Q: What does r2SCAN+U give for sarcopside-type nickel(II) phosphate (P2<sub>1</sub>/c, no. 14)?
A: The depth of the other spin channel's band edge below the valence band maximum is 0.25 eV and the opposite-spin conduction band edge above the CBM is 0.09 eV.

Task: estimate the r²SCAN result for Cr1 Ru2 Sb1 (Fm-3m, no. 225) (remark: metallic, and in good metals electrons carry most of the heat).
Answer: Pugh's ratio B/G 2.19, speed of longitudinal sound waves 5.76 km s⁻¹, shear-wave speed c<sub>s</sub> 3.07 km s⁻¹, average acoustic velocity 3.43 km s⁻¹, θ<sub>Debye</sub> 415 K and κ<sub>min</sub> 1.1 W/m·K